First-principles data

When Mg2Rh2Ge (P4/mbm) is calculated with DFT (r2SCAN), the E above hull is 24 meV/atom, the cohesion energy is 4.21 eV atom⁻¹, the Fermi-level density of states is 0.48 per eV per atom, the unenhanced Sommerfeld coefficient γ is 5.70 mJ/(mol K²) and the mass density is 6.58 g/cm³.
When CaYIr2Rh2 (Imm2) is calculated with PBEsol+DMFT, the coefficient of the T-linear term in the electronic heat capacity is 12.498 mJ/(mol K²).
We ran DFT (PBEsol) on Se (C2) and found that its mean coefficient of linear thermal expansion at T = 300 K is 25.36 10⁻⁶/K, its CP(T = 300 K) is 24.63 J/(mol K) and its entropy at 298.15 K is 40.67 J/(mol K). When Se (P3121) is measured, the standard entropy is 41.97 J/(mol K) (298 K). When Se (hexagonal, P3121) is measured, the heat capacity is 25.3 J/(mol K) (293 K). When Se (trigonal, P3121) is measured, the linear thermal expansion coefficient is 36.9 10⁻⁶/K (average over directions).
When VAgAl2 (P4/mmm) is calculated with DFT (r2SCAN), the cohesion energy is 3.84 eV atom⁻¹, the Fermi-level density of states is 0.29 per eV per atom, the unenhanced Sommerfeld coefficient γ is 2.76 mJ/(mol K²) and the mass density is 5.81 g/cm³.
When ordered Ge0.5Si0.5C (R3m) is calculated with DFT (r2SCAN), the minimum optical phonon frequency ω_min at the Γ point (imaginary modes negative) is 215.8 cm⁻¹, the mean coefficient of linear thermal expansion at T = 300 K is 2.939 10⁻⁶/K, the CTE perpendicular to c at 300 K is 2.945 10⁻⁶/K, the αc at 300 K is 2.928 10⁻⁶/K, the Grüneisen parameter at 300 K is 0.827 and the CP(T = 300 K) is 29.72 J/(mol K).
When YZr2As3 (Immm) is calculated with DFT (r2SCAN), the E above hull is 52 meV/atom, the cohesion energy is 5.46 eV atom⁻¹, the Fermi-level density of states is 0.37 per eV per atom, the unenhanced Sommerfeld coefficient γ is 5.28 mJ/(mol K²) and the mass density is 6.37 g/cm³.
When ZrTiWMn3 (P6_3mc) (double counting: fixed, bands: pbesol, kelvin: 600) is calculated with PBEsol+DMFT at 600 K with a fixed double counting, the smaller of the magnetic-ion shares of the valence and conduction band edge states in DMFT, taken as 0 when no gap exists or a wide band sets it is 0.00 % and the electronic heat capacity coefficient by DMFT is 45.6 mJ/(mol K²).
We ran r2SCAN+rVV10 on K3InP2 (Ibam) and found that its lattice vibrational entropy at 50 K is 34.8 J/(mol K), its lattice vibrational entropy at 100 K is 91.8 J/(mol K), its lattice vibrational entropy at 200 K is 177.0 J/(mol K), its lattice vibrational entropy at 298 K is 232.2 J/(mol K), its lattice vibrational entropy at 600 K is 334.2 J/(mol K) and its lattice vibrational entropy at 1000 K is 410.4 J/(mol K).
When ordered Mg0.5Hg0.5Se (Cm) is calculated with r2SCAN+rVV10, the lattice vibrational entropy at 50 K is 17.4 J/(mol K), the lattice vibrational entropy at 100 K is 36.8 J/(mol K), the lattice vibrational entropy at 200 K is 64.8 J/(mol K), the lattice vibrational entropy at 298 K is 83.4 J/(mol K), the lattice vibrational entropy at 600 K is 117.4 J/(mol K) and the lattice vibrational entropy at 1000 K is 142.6 J/(mol K).
When the B19 TiAu martensite(100) surface (slab thickness = 9.2 Å) is calculated with PBEsol+DMFT, the coefficient of the T-linear term in the electronic heat capacity is 15.958 mJ/(mol K²).
When pyrite-type RuO2 is calculated with DFT (r2SCAN), the minimum optical phonon frequency ω_min at the Γ point (imaginary modes negative) is 214.8 cm⁻¹, the mean coefficient of linear thermal expansion at T = 300 K is 4.941 10⁻⁶/K, the Grüneisen parameter at 300 K is 1.475, the CP(T = 300 K) is 53.79 J/(mol K) and the entropy at 298.15 K is 40.77 J/(mol K). In experiments on RuO2 (P42/mnm), the linear thermal expansion coefficient is 3.6 10⁻⁶/K (polycrystal, 293 K) and the heat capacity is 56.5 J/(mol K) (298 K).
When MoCr4Al (F-43m) is calculated with PBEsol+DMFT, the coefficient of the T-linear term in the electronic heat capacity is 10.656 mJ/(mol K²).
When CoIn2GeO6 (R3) is calculated with r2SCAN+U, the lattice vibrational entropy at 50 K is 10 J/(mol K), the lattice vibrational entropy at 100 K is 42 J/(mol K), the lattice vibrational entropy at 200 K is 119 J/(mol K), the lattice vibrational entropy at 298 K is 188 J/(mol K), the lattice vibrational entropy at 600 K is 338 J/(mol K) and the lattice vibrational entropy at 1000 K is 460 J/(mol K).
When Eu2CrO3 (Immm) is calculated with r2SCAN+U, the E above hull is 45 meV/atom, the Fermi-level density of states is 0.68 per eV per atom, the unenhanced Sommerfeld coefficient γ is 9.60 mJ/(mol K²) and the mass density is 7.89 g/cm³.
When Y3RuNi2 (P4/mmm) is calculated with PBEsol+DMFT, the coefficient of the T-linear term in the electronic heat capacity is 8.580 mJ/(mol K²).
When TiNb4C4 (C2/m) is calculated with r2SCAN, harmonic, the ω_upper/ω_lower of the lowest phonon gap (r2SCAN, 1 if none) is 1.52, the zero-point energy EZP from r2SCAN phonons is 73.8 meV/atom and the r2SCAN phonon entropy Sph(298 K) is 147.6 J/(mol K).